HfV2O6 [#136]
functional: HSE06 hybrid DFT
ΔEf: -2.88 eV per atom

Tl2SeS [#69]
functional: rev-vdW-DF2
ΔEf: -0.25 eV per atom

W2ReSi [#131]
functional: r2SCAN meta-GGA
ΔEf: 0.01 eV per atom

Ni5Sb2 [#12]
functional: r2SCAN meta-GGA
ΔEf: -0.12 eV per atom
observed: Ni5Sb2 (C2): formation enthalpy -152 kJ/mol, or -0.225 eV/atom

Ag3CuBr8 [#166]
functional: N12
ΔEf: -0.08 eV per atom

CoRh3As4P4 [#1]
functional: DFT (PBEsol)
ΔEf: -0.60 eV per atom

CaIrAl5Ga [#99]
functional: SCAN+rVV10
remark: doubtful: it includes the strain energy of another functional's geometry
ΔEf: -0.58 eV per atom

Tl3TmBi2Se6 [#12]
functional: r2SCAN+rVV10
ΔEf: -0.87 eV per atom

fcc protactinium metal
functional: r2SCAN meta-GGA
ΔEf: 0.03 eV per atom

C10H6F4I2N2S [#2]
functional: r2SCAN+rVV10
ΔEf: -0.28 eV per atom

TaCoMo [Imma], 1 + 1 superlattice
functional: RPA@PBEsol
remark: doubtful: it includes the strain energy of another functional's geometry
ΔEf: 0.00 eV per atom

HfZr4N [C2/c]
functional: r2SCAN meta-GGA
ΔEf: -0.69 eV per atom

NaLiBaSnO4 [#82]
functional: MACE-MPA-0+D3(BJ) (machine-learned potential)
ΔEf: -2.18 eV per atom

Ba2SrSn2O7 [#139]
functional: r2SCAN meta-GGA
ΔEf: -2.54 eV per atom

K2TlGaI4 [P2/m]
functional: r2SCAN+rVV10
ΔEf: -1.07 eV per atom

Sc3Te4 [#65]
functional: r2SCAN+rVV10
ΔEf: -1.44 eV per atom

Dy2O3 (dysprosium sesquioxide) [#167]
functional: r2SCAN meta-GGA
ΔEf: -3.86 eV per atom
observed: Dy2O3 (Ia-3): formation enthalpy -1863.1 kJ/mol (298 K)

BeAl6O10 (beryllium hexaaluminate) [#14]
functional: revTPSS
ΔEf: -3.05 eV per atom
observed: BeAl6O10 (phase not stated): formation enthalpy -1344.9 kcal/mol (298 K)

LaRh2Ge2 [#129]
functional: r2SCAN meta-GGA
ΔEf: -0.95 eV per atom

Hf2ZrTaFe8 [#156]
functional: r2SCAN meta-GGA
ΔEf: -0.18 eV per atom

Mg3Pt3Al2 [#193]
functional: r2SCAN meta-GGA
ΔEf: -0.85 eV per atom

Ti2Co5AlB2 [#127]
functional: r2SCAN meta-GGA
ΔEf: -0.54 eV per atom

Zr3Zn3Ga [#44]
functional: r2SCAN meta-GGA
ΔEf: -0.39 eV per atom

MgZn6O7 [#44]
functional: MACE-MPA-0 (machine-learned potential)
ΔEf: -1.74 eV per atom

SrCoSb2 [#11]
functional: r2SCAN+rVV10
ΔEf: -0.53 eV per atom

Cs2AgPdBr5 [#123]
functional: r2SCAN+rVV10
ΔEf: -1.18 eV per atom

SbF3 (Swarts reagent) [#40]
functional: HSE06, corrected for spin-orbit coupling
ΔEf: -2.37 eV per atom
observed: formation enthalpy -2.372 eV/atom (orthorhombic, 298 K)

Rb3Au3Bi2 [R-3m]
functional: r2SCAN+rVV10
ΔEf: -0.41 eV per atom

Rh3Bi2S2 [#166]
functional: r2SCAN meta-GGA
ΔEf: -0.38 eV per atom

Ba5Sr3 [#65]
functional: r2SCAN meta-GGA
ΔEf: -0.02 eV per atom

C13H13AgN4O4S [#2]
functional: r2SCAN+rVV10
ΔEf: -0.15 eV per atom

MoSe3 (molybdenum triselenide) [#19]
functional: r2SCAN+rVV10
ΔEf: -0.54 eV per atom